- ordered GeSe<sub>0.8</sub>S<sub>0.2</sub> (C2/m, no. 12): HSE06+SOC intrinsic thermopower at 300 K with a scattering rate proportional to the density of states 258 μV K⁻¹, intrinsic thermopower at 600 K with a scattering rate proportional to the density of states 161 μV K⁻¹, intrinsic thermopower at 900 K with a scattering rate proportional to the density of states 122 μV K⁻¹
- chalcopyrite CuInS<sub>2</sub>: r2SCAN+SOC (remark: The undoped crystal's own electrons and holes change the coefficient by 10 μV/K or more up to 10¹⁹ per cm³ at 600 K and up to 10²⁰ at 900 K, and the second set's often at heavier doping and lower temperature too. Those values, of which some even have their sign reversed, hang on the gap, and on giving electrons and holes the same relaxation time. r2SCAN usually makes a gap too narrow. HSE06 gives these bands a gap of 1.19 eV) intrinsic thermopower at 300 K with a scattering rate proportional to the density of states -522 μV K⁻¹, intrinsic thermopower at 600 K with a scattering rate proportional to the density of states -234 μV K⁻¹, intrinsic thermopower at 900 K with a scattering rate proportional to the density of states -148 μV K⁻¹
- In<sub>2</sub>SnTe<sub>4</sub> (I-4, no. 82): r2SCAN+SOC (remark: The undoped crystal's own electrons and holes change the coefficient by 10 μV/K or more up to 10¹⁹ per cm³ at 600 K and up to 10¹⁹ at 900 K, and the second set's often at heavier doping and lower temperature too. Those values, of which some even have their sign reversed, hang on the gap, and on giving electrons and holes the same relaxation time. r2SCAN usually makes a gap too narrow. HSE06 gives these bands a gap of 0.66 eV) intrinsic thermopower at 300 K with a scattering rate proportional to the density of states -696 μV K⁻¹, intrinsic thermopower at 600 K with a scattering rate proportional to the density of states -366 μV K⁻¹, intrinsic thermopower at 900 K with a scattering rate proportional to the density of states -249 μV K⁻¹
- P (P-3m1, no. 164): r2SCAN+SOC (remark: The undoped crystal's own electrons and holes change the coefficient by 10 μV/K or more up to 10¹⁹ per cm³ at 600 K and up to 10²⁰ at 900 K, and the second set's often at heavier doping and lower temperature too. Those values, of which some even have their sign reversed, hang on the gap, and on giving electrons and holes the same relaxation time. r2SCAN usually makes a gap too narrow. HSE06 gives these bands a gap of 0.81 eV) intrinsic thermopower at 300 K with a scattering rate proportional to the density of states -392 μV K⁻¹, intrinsic thermopower at 600 K with a scattering rate proportional to the density of states -154 μV K⁻¹, intrinsic thermopower at 900 K with a scattering rate proportional to the density of states -71 μV K⁻¹
- In<sub>2</sub>Se<sub>3</sub> (Imm2, no. 44): r2SCAN+SOC (remark: The undoped crystal's own electrons and holes change the coefficient by 10 μV/K or more up to 10¹⁸ per cm³ at 600 K and up to 10¹⁹ at 900 K, and the second set's often at heavier doping and lower temperature too. Those values, of which some even have their sign reversed, hang on the gap, and on giving electrons and holes the same relaxation time. r2SCAN usually makes a gap too narrow. HSE06 gives these bands a gap of 1.14 eV) intrinsic thermopower at 600 K with a scattering rate proportional to the density of states -544 μV K⁻¹, intrinsic thermopower at 900 K with a scattering rate proportional to the density of states -358 μV K⁻¹
- BaSb2 (P21/m): r2SCAN+SOC (remark: The undoped crystal's own electrons and holes change the coefficient by 10 μV/K or more up to 10²⁰ per cm³ at 300 K, up to 10²⁰ at 600 K and up to 10²⁰ at 900 K, and the second set's often at heavier doping and lower temperature too. Those values, of which some even have their sign reversed, hang on the overlap, and on giving electrons and holes the same relaxation time. r2SCAN can close a real gap) intrinsic thermopower at 600 K with a scattering rate proportional to the density of states 21 μV K⁻¹, intrinsic thermopower at 900 K with a scattering rate proportional to the density of states 22 μV K⁻¹
- La<sub>3</sub>WN<sub>5</sub> (I4/mcm, no. 140): HSE06+SOC intrinsic thermopower at 900 K with a scattering rate proportional to the density of states 167 μV K⁻¹
- WSe2 (P-6m2): HSE06+SOC intrinsic thermopower at 900 K with a scattering rate proportional to the density of states 178 μV K⁻¹